First-principles data

InB3N4 (space group P-43m), -0.75% biaxial strain in the (001) plane / r²SCAN / strain energy E$_s$ 1.602 meV/atom / mean in-plane stress σ$_∥$ (positive = tensile) -3.878 GPa
2H-SiC (space group P6$_3$mc), -0.5% biaxial strain parallel to (10-10) / r2SCAN+rVV10 / strain energy E$_s$ 1.029 meV/atom / mean in-plane stress σ$_∥$ (positive = tensile) -2.978 GPa
Ti$_8$Al$_4$CN$_3$ (space group P2/m), +3% biaxial strain parallel to (001) / PET-OMAD-S (machine-learned potential) / strain energy E$_s$ 20.93 meV/atom / mean in-plane stress σ$_∥$ (positive = tensile) 8.241 GPa
fluorite CdF2 (space group Fm-3m), +1.5% biaxial strain in the (001) plane / PBE / strain energy E$_s$ 2.813 meV/atom / mean in-plane stress σ$_∥$ (positive = tensile) 2.583 GPa